Calculated properties

At the DFT (r2SCAN) level, RuP3 (space group Pnma) shows a total magnetic moment of 0.00 μB per formula unit. According to DFT (PBEsol), Pt4NiGa (space group Cmmm) has a total magnetic moment of 0.61 μB per formula unit. According to DFT (r2SCAN), MoO2 (space group #225) has a total magnetic moment of 2.00 μB per formula unit. At the DFT (r2SCAN) level, LiAl3Ti2O9 (space group #147) shows a total magnetic moment of 0.00 μB per formula unit. According to r2SCAN+rVV10, Bi2GeTe4 (space group #166) has a total magnetic moment of 0.00 μB per formula unit. At the r2SCAN+U level, LaCuO3 (space group R-3c) shows a total magnetic moment of 0.00 μB per formula unit. At the DFT (PBE) level, CsCl-type CsI shows a total magnetic moment of 0.00 μB per formula unit. At the DFT (PBEsol) level, BaTi4S8 (space group #166) shows a total magnetic moment of 0.00 μB per formula unit. At the DFT (r2SCAN) level, B2 USb shows a total magnetic moment of 3.0 μB per formula unit. According to DFT (r2SCAN), NbCrPd14 (space group P4/mmm) has a total magnetic moment of 0.00 μB per formula unit. At the DFT (r2SCAN) level, Ni7Pt4Ge (space group #8) shows a total magnetic moment of 5.75 μB per formula unit. According to DFT (r2SCAN), Mn2FeCo3Sb3 (space group #44) has a total magnetic moment of 10.01 μB per formula unit. According to HSE06+D3, Hg3AsSe4I (space group P63mc) has a total magnetic moment of 0.00 μB per formula unit. At the r2SCAN+rVV10 level, MnNi2P2 (space group #69) shows a total magnetic moment of 0.00 μB per formula unit. According to DFT (r2SCAN), C15 CaAl2 (space group #227) has a total magnetic moment of 0.00 μB per formula unit. At the DFT (r2SCAN) level, MnPt4Cu4 (space group #139) shows a total magnetic moment of 4.63 μB per formula unit. At the DFT (r2SCAN) level, Ag6Mo2O7ClF3 (space group #156) shows a total magnetic moment of 0.00 μB per formula unit. According to r2SCAN+U, CsVF3 (space group #166) has a total magnetic moment of 0.00 μB per formula unit. According to HSEsol, Ba2Cu2Cr2TeS5 (space group #6) (remark: another spin order may be lower) has a total magnetic moment of 6.0 μB per formula unit. At the DFT (r2SCAN) level, Eu2Pd4PtAu (space group #123) (remark: the magnetic order is undecided) shows a total magnetic moment of 0.00 μB per formula unit. At the r2SCAN+rVV10 level, Bi2NiS4 (space group R-3m) shows a total magnetic moment of 0.00 μB per formula unit. According to hybrid DFT (HSE06), CaSnO3 (space group Pnma) has a total magnetic moment of 0.00 μB per formula unit. At the DFT (r2SCAN) level, Ta7C6Bi2 (space group #164) shows a total magnetic moment of 0.00 μB per formula unit. According to DFT (r2SCAN), TiNbCd2 (space group P4mm) (remark: the magnetic order is undecided) has a total magnetic moment of 0.73 μB per formula unit. At the DFT (r2SCAN) level, ZrOSe (space group #198) shows a total magnetic moment of 0.00 μB per formula unit. According to DFT (PBEsol), VMnSi2 (space group #216) (remark: another spin order may be lower) has a total magnetic moment of 0.76 μB per formula unit. At the DFT (r2SCAN) level, LiAuSn (space group #194) shows a total magnetic moment of 0.00 μB per formula unit. At the r2SCAN+rVV10 level, K3AuGe4 (space group Pmmn) shows a total magnetic moment of 0.00 μB per formula unit. According to DFT (r2SCAN), V2WRu (space group Fm-3m) has a total magnetic moment of 0.00 μB per formula unit. At the DFT (r2SCAN) level, Mo3N3H (space group #164) shows a total magnetic moment of 0.00 μB per formula unit. According to r2SCAN+rVV10, CaRu2SiAs (space group #123) has a total magnetic moment of 0.00 μB per formula unit. At the DFT (r2SCAN) level, CuPd5S8 (space group F-43m) shows a total magnetic moment of 0.00 μB per formula unit.